Calculated properties

[DFT (LDA)] rhombohedral Sc₂InTe (R3m): unit-cell volume (hexagonal axes, Z = 3) = 285.4 Å³
[DFT (r2SCAN)] CaYLi2Ga2 (P-3m1): unit-cell volume = 134.9 Å³, number of atoms in the cell = 6